CdZn4S5 in Imm2 was studied in DFT-r2SCAN, where its cell volume per atom equals 20.6 Å3/atom.
Ba2RuO5 in #123 was studied in DFT-r2SCAN, where its cell volume per atom equals 16.6 Å3/atom.
Within r2SCAN+rVV10, MgCd2ZnSe4 in #82 is found to have a cell volume per atom of 26.2 Å3/atom.
Within DFT-r2SCAN, InGa15N16 in #217 is found to have a cell volume per atom of 11.6 Å3/atom.
Within MACE-MPA-0 (machine-learned potential), Hf4NiPd7Zn4 in #215 is found to have a cell volume per atom of 16.1 Å3/atom.
NbNiRhPt in #119 was studied in DFT-r2SCAN, where its cell volume per atom equals 14.2 Å3/atom.
Within DFT-r2SCAN, HfZrCu2SnSiP2 in #25 (1 + 1 superlattice) is found to have a cell volume per atom of 16.2 Å3/atom.
Within r2SCAN+U, K2Fe(SO4)2·2H2O in #2 is found to have a cell volume per atom of 11.7 Å3/atom.
Within MACE-MPA-0 (machine-learned potential), Ta2Ir5RuGe4 in #139 is found to have a cell volume per atom of 14.8 Å3/atom.
Ca4NBiTe in Cmcm was studied in vdW-DF3-opt2, where its cell volume per atom equals 26.0 Å3/atom.
AgCu2AsTe4 in I-42m (-0.8% biaxial strain in the (001) plane) was studied in DFT-PBEsol, where its cell volume per atom equals 27.1 Å3/atom.
Co2Sc2O7 in #88 was studied in r2SCAN+U, where its cell volume per atom equals 9.7 Å3/atom.
Within DFT-r2SCAN, Mg2ZrTiNi4Bi4 in #82 is found to have a cell volume per atom of 19.5 Å3/atom.
CoNi2Si4 in R-3m was studied in DFT (LDA), where its cell volume per atom equals 12.4 Å3/atom.
MAX-phase V2GaN was studied in DFT-r2SCAN, where its cell volume per atom equals 11.7 Å3/atom.
Ag2CdGeSe4 in #82 was studied in DFT-r2SCAN, where its cell volume per atom equals 26.5 Å3/atom.